First-principles data

Task: estimate the r2SCAN, Reuss's bound at 300 K result for Ga₁₂PtTb₄ in Im-3m, cubic.
Answer: BR (300 K, r2SCAN) 84.5 GPa

Q: What does r2SCAN, Reuss's bound at 300 K give for Be19B2C9 in P63mc?
A: The BR (300 K, r2SCAN) is 194.4 GPa.